Computed values

chalcopyrite CdSiAs2 (I-42d) (+4.5% shear strain between [110] and [001]) was studied in PBEsol, where its lowest optical phonon at the zone centre (negative if imaginary) equals 44.32 cm⁻¹.
Within r²SCAN, LaIr3Ge2 (#191) is found to have a wavelength (dip in reflectance) of 420 nm and a reflectance (dip in reflectance) of 38 %.
Within r²SCAN, the 99Ru Mössbauer spectrum of Zr3RuO (Cmcm) is found to have an isomer shift against Ru metal (Ru) of 0.16 mm/s, a quadrupole coupling (Ru) of 0.90 mm/s, a field gradient Vzz (Ru) of 11.6 ×10²¹ V/m² and a field gradient's asymmetry (Ru) of 0.82.
Within LDA, Hf4SiC3 (P63/mmc) (remark: doubtful) is found to have a density of states within about 0.4 eV of the Fermi level of 0.200 states/eV per atom.
Cs3KAs2O5 (#8) was studied in r²SCAN, where its mean Bader basin volume (Cs) equals 37.0 Å³, its mean Bader basin volume (K) equals 21.8 Å³, its mean Bader basin volume (As) equals 23.9 Å³ and its mean Bader basin volume (O) equals 17.2 Å³.
Within r²SCAN, the BaNiZrS3 (100) surface (#63) (top layer BaNiZrS3, then BaNiZrS3) is found to have a tensile surface stress averaged over directions of 0.8 N/m.
Within r2SCAN + spin-orbit coupling, FeCo6 (#148) is found to have a spin magnetisation of 2.16 T.
A H_O center in monoclinic HfO2 (#14) (Wyckoff position 4e at (0.43, 0.17, 0.66)) was studied in HSE06, where its emission width at 300 K (hole capture at charge 0) equals 0.64 eV.